First-principles data

formula & symmetry & system & method & remark & result \\
\hline
Mg4P6N12Se & I-43m & holes & HSE06+SOC & - & 600 K Seebeck coefficient when doped to 1e+18 carriers per cubic centimeter 792 μV/K; 600 K Seebeck coefficient when doped to 1e+19 carriers per cubic centimeter 594 μV/K; 600 K Seebeck coefficient when doped to 1e+20 carriers per cubic centimeter 397 μV/K; 600 K Seebeck coefficient when doped to 1e+21 carriers per cubic centimeter 210 μV/K \\
magnesium palladium oxide (Mg2PdO4) & Cmmm & conduction electrons & HSE06+SOC & - & 600 K Seebeck coefficient when doped to 1e+18 carriers per cubic centimeter -687 μV/K; 600 K Seebeck coefficient when doped to 1e+19 carriers per cubic centimeter -490 μV/K; 600 K Seebeck coefficient when doped to 1e+20 carriers per cubic centimeter -300 μV/K; 600 K Seebeck coefficient when doped to 1e+21 carriers per cubic centimeter -136 μV/K \\
Y2Si(PO4)2(P2O7) & P21212 & conduction electrons & r2SCAN+SOC & - & 600 K Seebeck coefficient when doped to 1e+18 carriers per cubic centimeter -506 μV/K; 600 K Seebeck coefficient when doped to 1e+19 carriers per cubic centimeter -310 μV/K; 600 K Seebeck coefficient when doped to 1e+20 carriers per cubic centimeter -133 μV/K \\
plumboselite (Pb3O2(SeO3)) & Cmc21 & holes & r2SCAN+SOC & - & 600 K Seebeck coefficient when doped to 1e+18 carriers per cubic centimeter 713 μV/K; 600 K Seebeck coefficient when doped to 1e+19 carriers per cubic centimeter 515 μV/K; 600 K Seebeck coefficient when doped to 1e+20 carriers per cubic centimeter 319 μV/K; 600 K Seebeck coefficient when doped to 1e+21 carriers per cubic centimeter 137 μV/K \\
Cu2SiS3 & Cmc21 & conduction electrons & HSE06+SOC & - & 600 K Seebeck coefficient when doped to 1e+18 carriers per cubic centimeter -636 μV/K; 600 K Seebeck coefficient when doped to 1e+19 carriers per cubic centimeter -439 μV/K; 600 K Seebeck coefficient when doped to 1e+20 carriers per cubic centimeter -247 μV/K; 600 K Seebeck coefficient when doped to 1e+21 carriers per cubic centimeter -93 μV/K \\
orthorhombic Ru2Si3 & - & conduction electrons & HSE06+SOC & - & 600 K Seebeck coefficient when doped to 1e+18 carriers per cubic centimeter -653 μV/K; 600 K Seebeck coefficient when doped to 1e+19 carriers per cubic centimeter -455 μV/K; 600 K Seebeck coefficient when doped to 1e+20 carriers per cubic centimeter -260 μV/K; 600 K Seebeck coefficient when doped to 1e+21 carriers per cubic centimeter -84 μV/K \\
ordered Mg0.2Cd0.8S & I-4 & p-type transport & HSE06+SOC & - & 600 K Seebeck coefficient when doped to 1e+18 carriers per cubic centimeter 703 μV/K; 600 K Seebeck coefficient when doped to 1e+19 carriers per cubic centimeter 505 μV/K; 600 K Seebeck coefficient when doped to 1e+20 carriers per cubic centimeter 310 μV/K; 600 K Seebeck coefficient when doped to 1e+21 carriers per cubic centimeter 134 μV/K \\
Na(H3PO4)(HSO4) & P21 & p-type transport & HSE06+SOC & The holes are so heavy that they may hop rather than move in bands, which the calculation assumes & 600 K Seebeck coefficient when doped to 1e+18 carriers per cubic centimeter 833 μV/K; 600 K Seebeck coefficient when doped to 1e+19 carriers per cubic centimeter 635 μV/K; 600 K Seebeck coefficient when doped to 1e+20 carriers per cubic centimeter 436 μV/K; 600 K Seebeck coefficient when doped to 1e+21 carriers per cubic centimeter 235 μV/K \\
Na2Cd(SO4)2 & C2/c & electrons & r2SCAN+SOC & - & 600 K Seebeck coefficient when doped to 1e+18 carriers per cubic centimeter -512 μV/K; 600 K Seebeck coefficient when doped to 1e+19 carriers per cubic centimeter -316 μV/K; 600 K Seebeck coefficient when doped to 1e+20 carriers per cubic centimeter -138 μV/K \\
silver aluminum sulfide (AgAlS2) & R-3m & conduction electrons & HSE06+SOC & - & 600 K Seebeck coefficient when doped to 1e+18 carriers per cubic centimeter -590 μV/K; 600 K Seebeck coefficient when doped to 1e+19 carriers per cubic centimeter -392 μV/K; 600 K Seebeck coefficient when doped to 1e+20 carriers per cubic centimeter -203 μV/K; 600 K Seebeck coefficient when doped to 1e+21 carriers per cubic centimeter -68 μV/K \\
PtS4F & P-1 & electrons & r2SCAN+SOC & - & 600 K Seebeck coefficient when doped to 1e+18 carriers per cubic centimeter -718 μV/K; 600 K Seebeck coefficient when doped to 1e+19 carriers per cubic centimeter -520 μV/K; 600 K Seebeck coefficient when doped to 1e+20 carriers per cubic centimeter -324 μV/K; 600 K Seebeck coefficient when doped to 1e+21 carriers per cubic centimeter -147 μV/K \\
magnesium tin fluoride (MgSnF6) & R-3 & conduction electrons & HSE06+SOC & - & 600 K Seebeck coefficient when doped to 1e+18 carriers per cubic centimeter -528 μV/K; 600 K Seebeck coefficient when doped to 1e+19 carriers per cubic centimeter -332 μV/K; 600 K Seebeck coefficient when doped to 1e+20 carriers per cubic centimeter -150 μV/K; 600 K Seebeck coefficient when doped to 1e+21 carriers per cubic centimeter -41 μV/K \\
BeCdSi2As4 & I-4 & electrons & r2SCAN+SOC & - & 600 K Seebeck coefficient when doped to 1e+18 carriers per cubic centimeter -623 μV/K; 600 K Seebeck coefficient when doped to 1e+19 carriers per cubic centimeter -426 μV/K; 600 K Seebeck coefficient when doped to 1e+20 carriers per cubic centimeter -240 μV/K; 600 K Seebeck coefficient when doped to 1e+21 carriers per cubic centimeter -106 μV/K \\
hexagonal ErH3 & - & p-type transport & HSE06 & - & 600 K Seebeck coefficient when doped to 1e+18 carriers per cubic centimeter 59 μV/K; 600 K Seebeck coefficient when doped to 1e+19 carriers per cubic centimeter 192 μV/K; 600 K Seebeck coefficient when doped to 1e+20 carriers per cubic centimeter 89 μV/K \\
yttrium aluminum oxide (YAlO3) & R-3c & conduction electrons & r2SCAN+SOC & - & 600 K Seebeck coefficient when doped to 1e+18 carriers per cubic centimeter -702 μV/K; 600 K Seebeck coefficient when doped to 1e+19 carriers per cubic centimeter -504 μV/K; 600 K Seebeck coefficient when doped to 1e+20 carriers per cubic centimeter -307 μV/K; 600 K Seebeck coefficient when doped to 1e+21 carriers per cubic centimeter -128 μV/K \\
rubidium gold iodide (RbAuI3) & C2/m & conduction electrons & HSE06+SOC & - & 600 K Seebeck coefficient when doped to 1e+18 carriers per cubic centimeter -528 μV/K; 600 K Seebeck coefficient when doped to 1e+19 carriers per cubic centimeter -331 μV/K; 600 K Seebeck coefficient when doped to 1e+20 carriers per cubic centimeter -138 μV/K; 600 K Seebeck coefficient when doped to 1e+21 carriers per cubic centimeter -38 μV/K \\
lanthanum iridium boride (LaIr4B4) & P42/n & conduction electrons & r2SCAN+SOC & The undoped crystal's own electrons and holes change the coefficient by 10 μV/K or more up to 10²¹ per cm³ at 300 K, up to 10²¹ at 600 K and up to 10²¹ at 900 K, and the second set's often at heavier doping and lower temperature too. Those values, of which some even have their sign reversed, hang on the overlap, and on giving electrons and holes the same relaxation time. r2SCAN can close a real gap. HSE06 gives these bands no gap & 600 K Seebeck coefficient when doped to 1e+18 carriers per cubic centimeter 8 μV/K; 600 K Seebeck coefficient when doped to 1e+19 carriers per cubic centimeter 8 μV/K; 600 K Seebeck coefficient when doped to 1e+20 carriers per cubic centimeter 8 μV/K; 600 K Seebeck coefficient when doped to 1e+21 carriers per cubic centimeter 8 μV/K \\
ThSiSe & I4/mmm & holes & HSE06+SOC & - & 600 K Seebeck coefficient when doped to 1e+19 carriers per cubic centimeter 33 μV/K \\
Sc2HfS5 & Cmcm & electrons & r2SCAN+SOC & - & 600 K Seebeck coefficient when doped to 1e+18 carriers per cubic centimeter -670 μV/K; 600 K Seebeck coefficient when doped to 1e+19 carriers per cubic centimeter -473 μV/K; 600 K Seebeck coefficient when doped to 1e+20 carriers per cubic centimeter -283 μV/K; 600 K Seebeck coefficient when doped to 1e+21 carriers per cubic centimeter -135 μV/K \\
ZnGaAlTe3Se & P1 & p-type transport & r2SCAN+SOC & - & 600 K Seebeck coefficient when doped to 1e+18 carriers per cubic centimeter 565 μV/K; 600 K Seebeck coefficient when doped to 1e+19 carriers per cubic centimeter 371 μV/K; 600 K Seebeck coefficient when doped to 1e+20 carriers per cubic centimeter 204 μV/K; 600 K Seebeck coefficient when doped to 1e+21 carriers per cubic centimeter 91 μV/K \\
tetragonal Al2S3 & - & conduction electrons & r2SCAN+SOC & - & 600 K Seebeck coefficient when doped to 1e+18 carriers per cubic centimeter -526 μV/K; 600 K Seebeck coefficient when doped to 1e+19 carriers per cubic centimeter -333 μV/K; 600 K Seebeck coefficient when doped to 1e+20 carriers per cubic centimeter -167 μV/K; 600 K Seebeck coefficient when doped to 1e+21 carriers per cubic centimeter -50 μV/K \\
lead titanium oxide (Pb3TiO6) & Cmc21 & p-type transport & HSE06+SOC & - & 600 K Seebeck coefficient when doped to 1e+18 carriers per cubic centimeter 689 μV/K; 600 K Seebeck coefficient when doped to 1e+19 carriers per cubic centimeter 490 μV/K; 600 K Seebeck coefficient when doped to 1e+20 carriers per cubic centimeter 292 μV/K; 600 K Seebeck coefficient when doped to 1e+21 carriers per cubic centimeter 98 μV/K \\
ullmannite-type IrSbSe & - & conduction electrons & r2SCAN+SOC & The undoped crystal's own electrons and holes change the coefficient by 10 μV/K or more up to 10¹⁸ per cm³ at 900 K, and the second set's often at heavier doping and lower temperature too. Those values hang on the gap, and on giving electrons and holes the same relaxation time. r2SCAN usually makes a gap too narrow. HSE06 gives these bands a gap of 1.82 eV & 600 K Seebeck coefficient when doped to 1e+18 carriers per cubic centimeter -764 μV/K; 600 K Seebeck coefficient when doped to 1e+19 carriers per cubic centimeter -566 μV/K; 600 K Seebeck coefficient when doped to 1e+20 carriers per cubic centimeter -369 μV/K; 600 K Seebeck coefficient when doped to 1e+21 carriers per cubic centimeter -183 μV/K \\
Sn2IF3 & Cmcm & p-type transport & HSE06+SOC & - & 600 K Seebeck coefficient when doped to 1e+18 carriers per cubic centimeter 584 μV/K; 600 K Seebeck coefficient when doped to 1e+19 carriers per cubic centimeter 388 μV/K; 600 K Seebeck coefficient when doped to 1e+20 carriers per cubic centimeter 214 μV/K; 600 K Seebeck coefficient when doped to 1e+21 carriers per cubic centimeter 126 μV/K \\
C16H12Ag2N8 & P-1 & holes & r2SCAN+SOC & - & 600 K Seebeck coefficient when doped to 1e+18 carriers per cubic centimeter 690 μV/K; 600 K Seebeck coefficient when doped to 1e+19 carriers per cubic centimeter 492 μV/K; 600 K Seebeck coefficient when doped to 1e+20 carriers per cubic centimeter 296 μV/K; 600 K Seebeck coefficient when doped to 1e+21 carriers per cubic centimeter 106 μV/K \\
C6H6BrCdNO3 & P-1 & p-type transport & r2SCAN+SOC & The holes are so heavy that they may hop rather than move in bands, which the calculation assumes & 600 K Seebeck coefficient when doped to 1e+18 carriers per cubic centimeter 781 μV/K; 600 K Seebeck coefficient when doped to 1e+19 carriers per cubic centimeter 582 μV/K; 600 K Seebeck coefficient when doped to 1e+20 carriers per cubic centimeter 384 μV/K; 600 K Seebeck coefficient when doped to 1e+21 carriers per cubic centimeter 184 μV/K \\
yttrium aluminum titanium oxide (YAlTiO5) & Pbam & conduction electrons & HSE06+SOC & - & 600 K Seebeck coefficient when doped to 1e+18 carriers per cubic centimeter -645 μV/K; 600 K Seebeck coefficient when doped to 1e+19 carriers per cubic centimeter -447 μV/K; 600 K Seebeck coefficient when doped to 1e+20 carriers per cubic centimeter -254 μV/K; 600 K Seebeck coefficient when doped to 1e+21 carriers per cubic centimeter -92 μV/K \\
Al2Si2O7 & C2/c & p-type transport & HSE06+SOC & - & 600 K Seebeck coefficient when doped to 1e+18 carriers per cubic centimeter 782 μV/K; 600 K Seebeck coefficient when doped to 1e+19 carriers per cubic centimeter 584 μV/K; 600 K Seebeck coefficient when doped to 1e+20 carriers per cubic centimeter 386 μV/K; 600 K Seebeck coefficient when doped to 1e+21 carriers per cubic centimeter 195 μV/K \\
Cd2B2O5 & P-1 & p-type transport & r2SCAN+SOC & - & 600 K Seebeck coefficient when doped to 1e+18 carriers per cubic centimeter 817 μV/K; 600 K Seebeck coefficient when doped to 1e+19 carriers per cubic centimeter 618 μV/K; 600 K Seebeck coefficient when doped to 1e+20 carriers per cubic centimeter 420 μV/K; 600 K Seebeck coefficient when doped to 1e+21 carriers per cubic centimeter 223 μV/K \\
cadmium aluminum chloride (CdAlCl4) & P-1 & conduction electrons & r2SCAN+SOC & - & 600 K Seebeck coefficient when doped to 1e+18 carriers per cubic centimeter -564 μV/K; 600 K Seebeck coefficient when doped to 1e+19 carriers per cubic centimeter -367 μV/K; 600 K Seebeck coefficient when doped to 1e+20 carriers per cubic centimeter -182 μV/K; 600 K Seebeck coefficient when doped to 1e+21 carriers per cubic centimeter -45 μV/K \\
LaSeF & P-6m2 & electrons & r2SCAN+SOC & - & 600 K Seebeck coefficient when doped to 1e+18 carriers per cubic centimeter -470 μV/K; 600 K Seebeck coefficient when doped to 1e+19 carriers per cubic centimeter -276 μV/K; 600 K Seebeck coefficient when doped to 1e+20 carriers per cubic centimeter -110 μV/K \\
guanajuatite (Bi2Se3) & - & p-type transport & r2SCAN+SOC & The undoped crystal's own electrons and holes change the coefficient by 10 μV/K or more up to 10¹⁸ per cm³ at 600 K and up to 10¹⁹ at 900 K, and the second set's often at heavier doping and lower temperature too. Those values, of which some even have their sign reversed, hang on the gap, and on giving electrons and holes the same relaxation time. r2SCAN usually makes a gap too narrow. HSE06 gives these bands a gap of 0.99 eV & 600 K Seebeck coefficient when doped to 1e+18 carriers per cubic centimeter 658 μV/K; 600 K Seebeck coefficient when doped to 1e+19 carriers per cubic centimeter 485 μV/K; 600 K Seebeck coefficient when doped to 1e+20 carriers per cubic centimeter 290 μV/K; 600 K Seebeck coefficient when doped to 1e+21 carriers per cubic centimeter 117 μV/K \\